Computed values

| compound | space group | case | method | result |
|---|---|---|---|---|
| monoclinic In2Sc2P3F3 | #5 | - | evGW0@r2SCAN | calculated band gap 1.42 eV |
| cubic Na3TeF | #221 | - | HSE | calculated least direct gap 3.58 eV |
| rhombohedral Sc4GeTe3 | #160 | spin-orbit: if heavy | the Boltzmann equation for a metal (on r2SCAN's electron-phonon coupling, with PBEsol's spin-orbit correction) | phonon-limited resistivity at 300 K in r2SCAN, with any correction for spin-orbit coupling 51.92 μΩ cm; phonon-limited resistivity at 300 K along the best direction 47.20 μΩ cm; ratio of the highest to the lowest resistivity by direction 1.37; mean free path of electrons at 300 K in r2SCAN, with any correction for spin-orbit coupling 5.5 nm; Drude lifetime of the electrons at 300 K in r2SCAN, with any correction for spin-orbit coupling 12.7 fs; resistivity at 300 K of a square wire 8 nm wide in r2SCAN, with any correction for spin-orbit coupling 69.3 μΩ cm |
| AlN | F-43m | - | r²SCAN | band edge's slope at 300 K (valence edge at a fixed lattice) 0.25 meV/K; band edge's zero point shift (valence edge at a fixed lattice) 237 meV; band edge's shift at 300 K (valence edge at a fixed lattice) 276 meV |
| Ta6CrMn5 | Cmmm | - | r²SCAN | states at the Fermi level 0.48 per eV per atom |
| Y6PN2S3 | C2/m | - | r²SCAN | shear modulus 74.9 GPa; Young's modulus 183 GPa; Poisson ratio 0.22; density 4.95 g/cm³; hydrostatic bulk modulus 109 GPa; universal anisotropy index 0.34 |
| LaSc5Zn4 | P4/mmm | neutral Zn vacancy, site 2g at 0 0 0.41, Zn-rich | r²SCAN | unrelaxed formation energy 1.78 eV |
| rhombohedral Sn2SrP2 | #166 | - | HSE | calculated least direct gap 0.21 eV; calculated band gap with spin-orbit coupling 0.06 eV; calculated least direct gap with spin-orbit coupling 0.17 eV |
| Ge4Se9 | Pca21 | - | HSE | calculated band gap 2.32 eV |
| tetragonal Au2Ba5O8 | #139 | - | r2SCAN shifted to the HSE06 gap | refractive index at 589 nm (across c) 2.26; refractive index at 589 nm (along c) 2.01 |
| LaCu2Sn3 | P6/mmm | - | DFT-LDA | volume 21.5 Å³ per atom |
| La8GeSb5 | I-4 | - | r2SCAN+rVV10 | ratio of the second-greatest to the greatest of the three principal plasma energies 1; share of sunlight that a flat surface absorbs 58 %; transmittance of daylight through a film 10 nm thick 43 %; plasmonic quality −ε1/ε2 at 633 nm 0.00; reflectance at 633 nm 31 %; contrast of the reflectance between polarisations at 633 nm 2 points |
| hexagonal InSr3N3 | #176 | - | r2SCAN shifted to the HSE06 gap | calculated onset above band gap 0.45 eV; onset of direct absorption at 10 per μm 2.31 eV; direct absorption at 589 nm 7.2 per μm; efficiency of an ideal solar cell 0.5 μm thick by direct absorption 19.7 % |
| rhombohedral Sn2Au4MgLa | #166 | - | r²SCAN | electrons per atom (filled shells, La 5d) 2.3; band centre from the Fermi level (filled shells, La 5d) -2.65 eV; electrons per atom (filled shells, La 4f) 0.2; band centre from the Fermi level (filled shells, La 4f) -2.13 eV; electrons per atom (filled shells, Au 5d) 9.7; band centre from the Fermi level (filled shells, Au 5d) -4.98 eV |
| Mg2In | P-1 | - | r²SCAN | unscreened plasma energy of free electrons 7.60 eV; least unscreened plasma energy over polarisations 7.46 eV; lowest plasmon 11.41 eV; plasmonic quality −ε1/ε2 at 633 nm 1.8; sunlight absorbed by an opaque piece 15 %; daylight through a 10 nm film 16 % |
| orthorhombic In3Mg5 | #65 | - | r²SCAN | colour CIELAB (L*) 94; colour CIELAB (a*) -1; colour CIELAB (b*) 0.00; colour CIELAB (C*) 1 |